DFT results

When 2H-LiNbS2 is calculated with r2SCAN + SOC (remark: The undoped crystal's own electrons and holes change the coefficient by 10 μV/K or more up to 10¹⁸ per cm³ at 900 K, and the second set's often at heavier doping and lower temperature too. Those values hang on the gap, and on giving electrons and holes the same relaxation time. r2SCAN usually makes a gap too narrow. HSE06 gives these bands a gap of 1.14 eV), the intrinsic a-axis thermopower at 600 K is 61 μV/K and the intrinsic a-axis thermopower at 900 K is 53 μV/K. We ran HSE06 + SOC on In2SnTe4 (I-4, No. 82) and found that its intrinsic a-axis thermopower at 600 K is 163 μV/K, its intrinsic a-axis thermopower at 900 K is 104 μV/K, its Seebeck coefficient along c at zero doping and T = 600 K is -566 μV/K and its Seebeck coefficient along c at zero doping and T = 900 K is -399 μV/K. We ran HSE06 + SOC on GdFeO3-type BiRhO3 and found that its intrinsic a-axis thermopower at 900 K is -490 μV/K, its intrinsic Seebeck coefficient along the b axis at 900 K is 374 μV/K and its Seebeck coefficient along c at zero doping and T = 900 K is -303 μV/K. We ran r2SCAN + SOC on SrSbSe2F (P4/nmm, No. 129) (remark: The undoped crystal's own electrons and holes change the coefficient by 10 μV/K or more up to 10¹⁹ per cm³ at 300 K, up to 10¹⁹ at 600 K and up to 10²⁰ at 900 K, and the second set's often at heavier doping and lower temperature too. Those values, of which some even have their sign reversed, hang on the gap, and on giving electrons and holes the same relaxation time. r2SCAN usually makes a gap too narrow. HSE06 gives these bands a gap of 0.06 eV) and found that its intrinsic Seebeck coefficient at room temperature is 21 μV/K, its intrinsic Seebeck coefficient at 600 K is 1 μV/K and its intrinsic Seebeck coefficient at 900 K is -34 μV/K. When Ba2ZrSe2S2 (I4/mmm, No. 139) is calculated with r2SCAN + SOC (remark: The undoped crystal's own electrons and holes change the coefficient by 10 μV/K or more up to 10¹⁸ per cm³ at 600 K and up to 10¹⁹ at 900 K, and the second set's often at heavier doping and lower temperature too. Those values, of which some even have their sign reversed, hang on the gap, and on giving electrons and holes the same relaxation time. r2SCAN usually makes a gap too narrow. HSE06 gives these bands a gap of 1.03 eV), the intrinsic a-axis thermopower at room temperature is -955 μV/K, the intrinsic a-axis thermopower at 600 K is -502 μV/K, the intrinsic a-axis thermopower at 900 K is -354 μV/K, the Seebeck coefficient along c at zero doping and T = 300 K is 1285 μV/K, the Seebeck coefficient along c at zero doping and T = 600 K is 823 μV/K and the Seebeck coefficient along c at zero doping and T = 900 K is 644 μV/K. We ran r2SCAN + SOC on Al5Sb3Te3 (Pmm2, No. 25) (remark: The undoped crystal's own electrons and holes change the coefficient by 10 μV/K or more up to 10¹⁸ per cm³ at 900 K, and the second set's often at heavier doping and lower temperature too. Those values hang on the gap, and on giving electrons and holes the same relaxation time. r2SCAN usually makes a gap too narrow. HSE06 gives these bands a gap of 1.43 eV) and found that its intrinsic Seebeck coefficient at 600 K is -366 μV/K and its intrinsic Seebeck coefficient at 900 K is -303 μV/K. We ran r2SCAN + SOC on vanadium diphosphide (VP2) (C2/m, No. 12) (remark: The undoped crystal's own electrons and holes change the coefficient by 10 μV/K or more up to 10²¹ per cm³ at 300 K, up to 10²¹ at 600 K and up to 10²¹ at 900 K, and the second set's often at heavier doping and lower temperature too. Those values, of which some even have their sign reversed, hang on the overlap, and on giving electrons and holes the same relaxation time. r2SCAN can close a real gap. HSE06 gives these bands no gap) and found that its thermopower S (undoped, best-conducting direction, 300 K) is -31 μV/K, its thermopower S (undoped, best-conducting direction, 600 K) is -58 μV/K, its thermopower S (undoped, best-conducting direction, 900 K) is -62 μV/K, its undoped Seebeck coefficient along the second-best conducting direction at room temperature is 22 μV/K, its undoped Seebeck coefficient along the second-best conducting direction at 600 K is 26 μV/K and its undoped Seebeck coefficient along the second-best conducting direction at 900 K is 34 μV/K. When TeSe2 (R-3m, No. 166) is calculated with HSE06 + SOC, the intrinsic a-axis thermopower at room temperature is -312 μV/K, the intrinsic a-axis thermopower at 600 K is -106 μV/K, the intrinsic a-axis thermopower at 900 K is -56 μV/K, the Seebeck coefficient along c at zero doping and T = 600 K is -5 μV/K and the Seebeck coefficient along c at zero doping and T = 900 K is 58 μV/K. When Zn2In2S5 (P6_3mc, No. 186) is calculated with r2SCAN + SOC (remark: The undoped crystal's own electrons and holes change the coefficient by 10 μV/K or more up to 10¹⁹ per cm³ at 600 K and up to 10¹⁹ at 900 K, and the second set's often at heavier doping and lower temperature too. Those values, of which some even have their sign reversed, hang on the gap, and on giving electrons and holes the same relaxation time. r2SCAN usually makes a gap too narrow. HSE06 gives these bands a gap of 0.85 eV), the intrinsic a-axis thermopower at room temperature is -293 μV/K, the intrinsic a-axis thermopower at 600 K is -110 μV/K and the intrinsic a-axis thermopower at 900 K is -57 μV/K. When Ru2TiGe (Fm-3m) is calculated with r2SCAN + SOC (remark: The undoped crystal's own electrons and holes change the coefficient by 10 μV/K or more up to 10¹⁹ per cm³ at 300 K, up to 10¹⁹ at 600 K and up to 10²⁰ at 900 K, and the second set's often at heavier doping and lower temperature too. Those values hang on the gap, and on giving electrons and holes the same relaxation time. HSE06 gives these bands a gap of 0.69 eV), the intrinsic Seebeck coefficient at room temperature is 80 μV/K, the intrinsic Seebeck coefficient at 600 K is 75 μV/K and the intrinsic Seebeck coefficient at 900 K is 73 μV/K. We ran r2SCAN + SOC on Ge4TeSe3 (Pmn21) (remark: The undoped crystal's own electrons and holes change the coefficient by 10 μV/K or more up to 10¹⁸ per cm³ at 600 K and up to 10¹⁹ at 900 K, and the second set's often at heavier doping and lower temperature too. Those values hang on the gap, and on giving electrons and holes the same relaxation time. r2SCAN usually makes a gap too narrow. HSE06 gives these bands a gap of 0.81 eV) and found that its Seebeck coefficient along c at zero doping and T = 300 K is -788 μV/K, its Seebeck coefficient along c at zero doping and T = 600 K is -302 μV/K and its Seebeck coefficient along c at zero doping and T = 900 K is -186 μV/K. When Tm2NiAs2 (P6_3/mmc, No. 194) is calculated with r2SCAN + SOC (remark: The undoped crystal's own electrons and holes change the coefficient by 10 μV/K or more up to 10²¹ per cm³ at 300 K, up to 10²¹ at 600 K and up to 10²¹ at 900 K, and the second set's often at heavier doping and lower temperature too. Those values, of which some even have their sign reversed, hang on the overlap, and on giving electrons and holes the same relaxation time. r2SCAN can close a real gap. In the DFT code and without spin-orbit coupling, HSE06 gives these bands no gap), the intrinsic a-axis thermopower at room temperature is -9 μV/K, the intrinsic a-axis thermopower at 600 K is -16 μV/K, the intrinsic a-axis thermopower at 900 K is -19 μV/K, the Seebeck coefficient along c at zero doping and T = 300 K is -13 μV/K, the Seebeck coefficient along c at zero doping and T = 600 K is -31 μV/K and the Seebeck coefficient along c at zero doping and T = 900 K is -51 μV/K.